Formula	Space group	Method	Computed band gap in one spin channel [eV]
Mo3PaCs2O12	#166	HSE06 hybrid DFT	2.87
Sr3Nb2MoO9	P-3m1	HSE06 hybrid DFT	1.54
Fe4CoLa2Sr3O15	#166	HSE06 hybrid DFT	2.37
Rb3Ag2MnBr8	P-3m1	HSE06 hybrid DFT	4.41
La4Ni3FeO12	P-1	HSE06 hybrid DFT	3.79